Within vdW-DF-cx, ZrPdPb2 (space group P4/nmm, #129) is found to have a unit cell volume of 179.0 Å³ and a number of formula units Z of 2.

Within r2SCAN+D4, antimony(III) telluride (space group C2/m, #12) is found to have a unit cell volume of 330.9 Å³ and a number of atoms in the cell of 10.

Within GGA-PBEsol, L21 NbNi2Sn is found to have a unit cell volume of 229.1 Å³, a number of atoms in the cell of 16 and a volume per atom of 14.32 Å³.

Within Stillinger-Weber (force field), CdHgSeTe (space group Pmm2, #25) is found to have a unit cell volume of 123.1 Å³ and a number of formula units Z of 1.

NiMoH6 (space group R-3m, #166) was studied in SOGGA, where its unit cell volume (hexagonal axes, Z = 3) equals 132.6 Å³ and its volume per atom equals 5.525 Å³.

Ni3Cu3Al2 (space group R-3m, #166) was studied in GGA-PBE, where its unit cell volume (hexagonal axes) equals 287.0 Å³ and its number of formula units Z equals 3.

Sr10Fe10O29 (space group Pmmm) was studied in r2SCAN+U, where its unit cell volume (Z = 1) equals 575.3 Å³ and its volume per atom equals 11.74 Å³.

W3MoS7Se (space group P3m1, #156) was studied in PBE+D3(BJ), where its unit cell volume equals 211.7 Å³ and its number of formula units Z equals 1.

FrBe2BO3F2 (space group R32, #155) was studied in PET-MAD-S 1.6 (machine-learned potential), where its unit cell volume (hexagonal axes, Z = 3) equals 383.5 Å³.

Y2IrAuC (space group P4/mmm) was studied in PET-OMat-S (machine-learned potential), where its unit cell volume equals 97.11 Å³ and its number of formula units Z equals 1.

Ti3Co2Cu (space group P-3m1) was studied in MACE-MPA-0 (machine-learned potential), where its unit cell volume equals 81.61 Å³ and its number of atoms in the cell equals 6.

Ti3Ga5 (space group Pmmm, #47) was studied in HSE12, where its unit cell volume equals 123.3 Å³ and its number of formula units Z equals 1.

Within optPBE-vdW, Ir3Ge4 (space group R-3m, #166) is found to have a unit cell volume (hexagonal axes) of 364.6 Å³, a number of formula units Z of 3 and a volume per atom of 17.36 Å³.

Within vdW-DF2, LuSc2S4 (space group C2/m, #12) is found to have a unit cell volume of 315.2 Å³, a number of formula units Z of 2 and a volume per atom of 22.52 Å³.

Within r²SCAN, MgHgZn3Se5 (space group Imm2, #44) is found to have a unit cell volume of 493.8 Å³ and a number of formula units Z of 2.

Within r²SCAN, Ba2Cu2Ga (space group R-3m, #166) is found to have a unit cell volume (hexagonal axes) of 466.1 Å³, a number of formula units Z of 3 and a volume per atom of 31.07 Å³.

Rb2OsO4 (space group P63/mcm, #193) was studied in r²SCAN, where its unit cell volume (14 atoms) equals 250.0 Å³.

CuFeCoGe2 (space group Pmma, #51) was studied in vdW-DF2, where its unit cell volume equals 141.4 Å³ and its number of atoms in the cell equals 10.

Within r²SCAN, TiPdGe (space group Pnma) is found to have a unit cell volume of 185.6 Å³ and a number of formula units Z of 4.

Li3Ni4F18 (space group P321, #150) was studied in r2SCAN+U, where its unit cell volume (25 atoms) equals 261.2 Å³ and its volume per atom equals 10.45 Å³.

karrooite (MgTi2O5) (space group Cmcm) was studied in rigid-ion Morse (force field), where its unit cell volume equals 372.8 Å³ and its number of formula units Z equals 4.

Within r²SCAN, InAlSeS (space group Cm, #8) is found to have a unit cell volume of 440.3 Å³, a number of formula units Z of 4 and a volume per atom of 27.52 Å³.

Within r²SCAN, Pt3Be (space group P4/mmm, #123) is found to have a unit cell volume (Z = 1) of 53.32 Å³ and a volume per atom of 13.33 Å³.

Ca(VO)2(PO4)2 (space group Fdd2, #43) was studied in HSE, where its unit cell volume equals 1336 Å³ and its number of formula units Z equals 8.

Within GGA-PBEsol, LaRh2B2C (space group I4/mmm, #139) is found to have a unit cell volume (Z = 2) of 152.2 Å³.

PbCr4O9 (space group P2/c) was studied in PBE+U, where its unit cell volume equals 304.1 Å³, its number of atoms in the cell equals 28 and its volume per atom equals 10.86 Å³.

Within Stillinger-Weber (force field), Hg3ZnSe2TeS (space group Pm, #6) is found to have a unit cell volume of 216.9 Å³ and a number of formula units Z of 1.

Within r2SCAN+rVV10, InGe2SbTe5 (space group P3m1) is found to have a unit cell volume of 265.4 Å³, a number of formula units Z of 1 and a volume per atom of 29.49 Å³.

Within HSE, Ga2Al5P7 (space group Imm2, #44) is found to have a unit cell volume of 573.9 Å³ and a number of atoms in the cell of 28.

Within GGA-PBE, YInGa2O6 (space group R3, #146) is found to have a unit cell volume (hexagonal axes) of 359.2 Å³, a number of atoms in the cell of 30 and a volume per atom of 11.97 Å³.

Within MS1, Sc5AuAg4 (space group P4/mmm) is found to have a unit cell volume (Z = 1) of 198.8 Å³ and a volume per atom of 19.88 Å³.

Within r2SCAN+rVV10, Hg2HfBr6 (space group P-1, #2) is found to have a unit cell volume of 272.8 Å³ and a number of formula units Z of 1.